First-principles data

When the Cu-Au-Zn compound Cu2Au6Zn (space group C2/m) is calculated with r2SCAN, the mean Bader basin volume (Cu) is 11.4 Å³, the mean Bader basin volume (Au) is 18.1 Å³ and the mean Bader basin volume (Zn) is 11.1 Å³. We ran PET-MAD-S 1.6 (machine-learned potential) on indium gallium nitride (In5GaN6) (space group C222) and found that its energy of formation is -0.19 eV/atom. When the La-Zn-In compound La4ZnIn3 (space group P4/mmm) is calculated with r2SCAN, the width of hyperbolic range is 0.00 eV and the mean interband ε2 from 800 to 2500 nm is 35. We ran HSE06+SOC on holes in cubic CdO2 (space group Pa-3) and found that its highest power factor over relaxation time (with a coefficient of at least 100 microvolt per K, 300 K) is 17 ×10¹⁰ W/(m K² s).